Calculated properties

crystal  space group  method  result
KInSe<sub>2</sub>O<sub>8</sub>  R-3  DFT (r2SCAN)  shortest Se–O bond length 1.61 Å; shortest In–O bond length 2.15 Å; shortest K–O bond length 2.99 Å
BiSnIn  F-43m  hybrid DFT (HSE06)  calculated electronic band gap 0.00 eV
AuPt<sub>2</sub>Sc<sub>4</sub>  R-3m  DFT (r2SCAN)  Sc 3d orbital occupancy per atom 1.8; centroid of the occupied Sc 3d PDOS (E<sub>F</sub> = 0) -2.43 eV; Pt 5d orbital occupancy per atom 9.0; centroid of the occupied Pt 5d PDOS (E<sub>F</sub> = 0) -3.97 eV; Au 5d orbital occupancy per atom 9.5; centroid of the occupied Au 5d PDOS (E<sub>F</sub> = 0) -5.49 eV
PuHg<sub>3</sub>Te<sub>2</sub>F<sub>6</sub>  C2/m  r²SCAN+rVV10  N<sub>v</sub> at 300 K 6.9e+19 cm⁻³; separation of the two highest valence bands in the VBM spin channel 0.03 eV; depth of the opposite-spin valence-band top below the VBM 0.05 eV